First-principles data

At the r2SCAN level, LiGeTaO5 (C2/c) shows a distance to the convex hull of 8 meV per atom, an E_coh of 5.97 eV per atom, a crystal density of 5.64 g cm⁻³ and a ΔH_f (incl. SOC) of -2.513 eV per atom.